Calculated properties

crystal  space group  system  theory  DOS near EF (about ±0.2 eV) [states/eV per atom]
Ta₂Cr₃Ru  R-3m  -  LDA  1.466
(001)-oriented Ba₄InO surface  I4₁/a  18.0 Å slab  HSE06  0.846